Calculated properties

At the r2SCAN meta-GGA level, Be3SiAs2Te2 [Cmm2] shows a shear modulus μ of 51 GPa and an elastic modulus of 124 GPa.
According to r2SCAN meta-GGA, In2Ni4LaCa [No. 25] has a shear modulus μ of 34.6 GPa, an elastic modulus of 90.3 GPa, a Poisson ratio of 0.30, a ρ_calc of 7.16 g/cm³, a B of 76.0 GPa and an elastic anisotropy (universal index) of 2.3.
At the r²SCAN+rVV10 level, eta-Fe3Nb3N shows a shear modulus μ of 120 GPa and an elastic modulus of 304 GPa.
At the r2SCAN meta-GGA level, BaAu2SiS4 [I222] shows a shear modulus μ of 12 GPa and an elastic modulus of 32 GPa.